Calculated properties

InScY2N4 in #123, +3% biaxial strain in the (001) plane, other dimensions held
functional: r2SCAN+D3(BJ)
E_strain: 29.47 meV/atom
mean in-plane stress σ_∥ (positive = tensile): 10.81 GPa

InZn3AgS5 in #1, In-on-Zn antisite (In(Zn)), site 1a at 0.0 0.19 0.59
functional: r2SCAN with HSE06 band edges
transition level ε(0/+1) measured from the VBM: 2.37 eV
transition level ε(0/+1) measured down from the CBM: 0.03 eV

HgCuAgSiSe4 in #82
functional: HSE06
calculated band gap E_g: 0.86 eV

Tl2GeSe3 in #2
functional: Boltzmann equation in the hybrid HSE06
average phonon linewidth as a percentage of frequency at room temperature from a BTE calculation at the HSE06 level: 26.90 %

Au2PdSr3 in #65
functional: r2SCAN
nearest-neighbour bond length d(Sr–Pd): 3.22 Å
nearest-neighbour bond length d(Sr–Au): 3.26 Å

YbLiO2 in #141
functional: r2SCAN
remark: without LO-TO splitting
highest Γ-point phonon frequency: 515 cm^-1

RuNbP in #62, dilute Mn dopant
functional: r2SCAN
remark: it replaces Nb; with a chemical potential of -1.52 eV for the replaced atom
enthalpy of dissolution of the solute from its elemental form: -0.25 eV

Bi2Mn2Ca in #11
functional: r2SCAN
m*_DOS (electrons): 1.4 m_e
conduction band effective density of states N_c at room temperature: 4.3e+19 cm⁻³
spacing of the two lowest conduction bands in the spin channel of the CBM: 0.08 eV
hole mass: 0.50 m_e
hole DOS mass m_dh: 1.6 m_e
effective DOS N_v (T = 300 K): 5.1e+19 cm⁻³